Calculated properties

crystal; symmetry; functional; strongest infrared line [cm-1]; strongest infrared line's intensity [km/mol]; total infrared intensity [km/mol]; highest polar longitudinal frequency [cm-1]
SrGa2O4; No. 4; r2SCAN; 506; 428; 3784; 801
SrCaS2; R-3m; r²SCAN+rVV10 and r²SCAN; 213; 1049; 1583; 329
Na2U2O7; No. 12; r2SCAN; 419; 1482; 8892; 886
Ba2(PO4)I; P21/c; r2SCAN; 1051; 869; 3991; 1096
LiCo2P3O10; No. 11; r²SCAN+U and HSE06; 913; 1932; 11768; 1267
Y6Al2SiS14; No. 143; r2SCAN; 203; 2031; 12834; 551
Al(IO3)3; No. 173; r2SCAN; 720; 2216; 8331; 843
CaMnO2; R-3m; r²SCAN+U and HSE06; 290; 1666; 2763; 571